DFT results

1. TiSnTe6 (Pm): rVV10 cell volume (Z = 1) 249.7 Å³
2. orthorhombic Y<sub>2</sub>Te<sub>2</sub>S (Immm): r²SCAN+rVV10 cell volume (Z = 2) 308.5 Å³, volume per atom 30.85 Å³
3. orthorhombic Cu<sub>3</sub>AsSe<sub>4</sub> (Pmn2<sub>1</sub>): r2SCAN cell volume (16 atoms) 341.5 Å³, volume per atom 21.34 Å³
4. RbCuCl3 (C2/c): r2SCAN cell volume (Z = 8) 1037 Å³